Mo2RhNi (I4/mmm), (100) surface, 3.7 Å film
functional: MACE-MPA-0 (machine-learned potential)
surface energy: 2.38 J/m²

YPd₅Te (P4/mmm)
functional: PET-OMat-S (machine-learned potential)
K_0: 114 GPa

URhSi (Pnma)
functional: r²SCAN
DOS(E_F) (with SOC): 0.88 per eV per atom

ZnScZr₂ (P4mm)
functional: GGA-PBEsol
lowest optical-branch frequency at the BZ center (negative for an imaginary mode): 98.02 cm^-1
ab-plane electron-phonon resistivity at 300 K: 77.45 μΩ·cm
c-axis electron-phonon resistivity at 300 K: 191.8 μΩ·cm
EPC constant λ: 0.564
electronic mean free path at T = 300 K: 2.246 nm

LaY₃O₆ (Ia3̄)
functional: HSE
remark: without LO-TO splitting
highest Γ-point phonon frequency: 576 cm^-1

Chevrel phase LiMo₆Se₈ (R3̄)
functional: PBEsol+DMFT at 600 K with a fixed double counting
DMFT magnetic-ion character of the band-edge states (lesser of the two edge values, 0 if there is no gap or a broad band defines it): 0.00 %

InAlSb2 (P-4m2)
functional: DD-RSH-CAM
computed band gap: 1.08 eV

TiPd₅Cu₂ (I4/mmm)
functional: r²SCAN
hyperbolic window width: 0.00 eV
average imaginary part of the interband relative permittivity (800–2500 nm): 58

SeF (P1)
functional: r2SCAN+rVV10 shifted to the HSE06 gap
zero-frequency electronic refractive index: 2.24
high-frequency dielectric constant: 5.02
index of refraction n for 589 nm light: 2.46
Δn (long-wavelength limit): 0.525
refractive-index anisotropy at 589 nm: 0.722
photon energy at which the direct absorption coefficient reaches 1 μm⁻¹: 2.58 eV

MnV₂Se₄ (C2/m), at 300 K
functional: r²SCAN
lattice thermal conductivity (κ_l) along [100]: 3.1 W/(m K)
κ_lat (b axis): 5.6 W/(m K)
c-axis phonon thermal conductivity k_ph: 4.4 W/(m K)

β-GaAlO₃, Mg_Ga defect
functional: HSE
remark: further charges may be stable
ZPL position for electron capture by a center of charge 0: 4.36 eV
Franck-Condon shift d_FC for capture of an electron by a center of charge 0: 1.38 eV
mean phonon energy of the q → q − 1 electron-capture transition with q = 0: 69 meV
lower bound on the Huang–Rhys factor S for electron capture in charge state 0: 20.1
classical energy barrier to non-radiative electron capture by the defect in charge state 0: 1.61 eV
PL peak position for radiative electron capture by the 0 charge state: 2.98 eV

Rb₂TbScTe₄ (P2/m), Zr_Tb defect
functional: r2SCAN+rVV10 with HSE06 band edges
remark: 4f levels left out
(+/0) thermodynamic transition level above the valence band edge: 1.17 eV
(+/0) thermodynamic transition level below the conduction band edge: 0.55 eV
(0/-) thermodynamic transition level above the valence band edge: 1.64 eV
(0/-) thermodynamic transition level below the conduction band edge: 0.08 eV

tetragonal BaC₂, free holes
functional: r2SCAN + SOC
maximum power factor divided by relaxation time at 300 K: 94 ×10¹⁰ W/(m K² s)
maximum power factor divided by relaxation time at 600 K: 110 ×10¹⁰ W/(m K² s)
maximum power factor divided by relaxation time at 900 K: 120 ×10¹⁰ W/(m K² s)

MnPuCl₅ (C2/c)
functional: HSE
computed band gap: 3.30 eV

amorphous Al₄₀O₆₀, Ti_Al defect, mean over sites
functional: HSE
remark: this method failed its lab check; a learned potential made the glass
effective Hubbard U in charge state 0: 1.94 eV

Ca3Ga4Al2 (C2/m), (010) surface, 6.6 Å film
functional: GGA-PBEsol
electron work function: 3.75 eV

Ba₂BiNbO₆ (I4/m)
functional: r²SCAN
cell volume per atom: 15.8 Å^3/atom

Sc2GaBi (Cmcm)
functional: r²SCAN
enthalpy of formation: -0.71 eV per atom

CaNi₂Ga₂B (P4/mmm)
functional: r²SCAN
ħω_p: 4.57 eV
√⟨v_F²⟩: 5.88 ×10⁵ m/s
ρλ: 14.2 ×10⁻¹⁶ Ω m²
minimum plasma frequency: 3.19 eV
maximum plasma frequency: 5.13 eV
ρλ product along the best axis: 11.2 ×10⁻¹⁶ Ω m²

NbMn₃ (R3̄m)
functional: r²SCAN
logarithmic volume derivative of the magnetic moment: 1.81
bulk modulus under hydrostatic loading: 81.2 GPa

Au₂SnSb (P4/mmm)
functional: r²SCAN
elastic tensor component C11: 116 GPa
elastic tensor component C12: 99.4 GPa
elastic tensor component C13: 44.6 GPa
elastic tensor component C33: 169 GPa
elastic tensor component C44: 4.9 GPa
elastic tensor component C66: 65.5 GPa

TlNiO3 (P21/c)
functional: HSE
computed band gap: 1.13 eV

Ta₃Au₃Zn₃Al₂Ga (P1̄)
functional: PET-OMat-S (machine-learned potential)
K_0: 142 GPa

SnGeO₄ (I4₁md), v_O defect, site 8b at 0 0.19 0.73, in the growth that favours it most
functional: r2SCAN with HSE06 band edges
defect formation energy ΔH_D,q (q = +2, E_F = E_V): -3.26 eV
defect formation energy ΔH_D,q (q = 0, E_F = E_V): 1.69 eV